DFT results

crystal & symmetry & method & remark & ratio of bulk modulus to shear modulus & speed of sound (longitudinal) [km/s] & S-wave velocity VS [km/s] & vm [km/s] & TD [K] & κ_min [W/mK] \\
\hline
orthorhombic SrB4O7 & #31 & r²SCAN & - & 1.22 & 9.15 & 5.73 & 6.31 & 924 & 2.8 \\
HfPd6Bi & P4/mmm & r²SCAN & metallic, and in good metals electrons carry most of the heat & 2.72 & 4.29 & 2.13 & 2.40 & 280 & 0.73 \\
orthorhombic TaNb4B6 & #65 & r²SCAN & metallic, and in good metals electrons carry most of the heat & 1.32 & 8.13 & 4.99 & 5.51 & 742 & 2.1 \\
tetradymite-type Bi2Te2Se & - & r2SCAN+rVV10 & - & 1.62 & 2.68 & 1.56 & 1.73 & 161 & 0.31 \\
Mg2RhSn2 & C2/m & r²SCAN & metallic, and in good metals electrons carry most of the heat & 3.53 & 3.79 & 1.72 & 1.94 & 208 & 0.52 \\
hexagonal Sc4GaSnN2 & #187 & r²SCAN & metallic, and in good metals electrons carry most of the heat & 1.44 & 6.71 & 4.03 & 4.46 & 523 & 1.3 \\
monoclinic C7H10O6 & #4 & r2SCAN+rVV10 & - & 2.43 & 3.81 & 1.97 & 2.20 & 325 & 1.1 \\
hexagonal W2Mn3Si & #194 & r²SCAN & metallic, and in good metals electrons carry most of the heat & 1.61 & 6.15 & 3.59 & 3.98 & 508 & 1.4 \\
rhombohedral MgSn(CO3)2 & #148 & r²SCAN & - & 2.44 & 6.10 & 3.14 & 3.52 & 465 & 1.4 \\
Hf3PdCu2Al3 & P-62m & r²SCAN & metallic, and in good metals electrons carry most of the heat & 1.81 & 5.18 & 2.92 & 3.25 & 380 & 0.95 \\
orthorhombic TiTa2V2B6 & #65 & r²SCAN & metallic, and in good metals electrons carry most of the heat & 1.20 & 8.18 & 5.14 & 5.66 & 790 & 2.3 \\
tetragonal Ca3Zn2Ga & #123 & r²SCAN & metallic, and in good metals electrons carry most of the heat & 1.41 & 4.54 & 2.74 & 3.03 & 311 & 0.66 \\